First-principles data

Mg3HfPt4 in Pmma by r2SCAN => magnetic moment 0.00 μB per formula unit
FeCu₃S₄ in P4̄3m, #215 by HISS => magnetic moment 3.00 μB per formula unit
IrBaAsO₆ in P312, #149 by PBEsol+SOC => magnetic moment 0.02 μB per formula unit
MnScGe in Pnma, #62 by AM05 (remark: not the ground state) => magnetic moment 1.98 μB per formula unit